Simulation summary

- AsTe2 in C2/m, no. 12: rev-vdW-DF2 conventional cell volume 735.7 Å³, number of atoms in the cell 24
- BaGe2NiRu in I-4m2, no. 119: SevenNet-l3i5 (machine-learned potential) (remark: doubtful: it relaxed to a cell whose proportions differ from the given one's by over 8%) conventional cell volume 209.7 Å³, number of atoms in the cell 10, volume per atom 20.97 Å³
- CoO6Sr2W in Fm-3m, no. 225: DFT (PBEsol) conventional cell volume (40 atoms) 485.7 Å³
- Mn2O4Te in P21/c, no. 14: PBE+U conventional cell volume (Z = 4) 430.4 Å³